Calculated properties

## FeMo2B2 (P4/mbm, No. 127)
SevenNet-0 (machine-learned potential) results
conventional cell volume (Z = 2): 105.5 Å³
volume per atom: 10.55 Å³

## Mo2TiSi2C5 (P3m1)
PBEsol results
conventional cell volume (10 atoms): 117.6 Å³

## Li4GeO4 (Cmcm, No. 63)
PBEsol results
conventional cell volume: 344.8 Å³
number of atoms in the cell: 36

## Sn3Y (I4/mmm, No. 139)
r2SCAN results
conventional cell volume (8 atoms): 209.3 Å³
volume per atom: 26.16 Å³